{"formula": "Na2FeN2", "sg": "Ibam, no. 72", "xc": "r2SCAN", "volume of the unit cell [Å³]": 258.4, "number of formula units Z": 4, "volume per atom [Å³]": 12.92}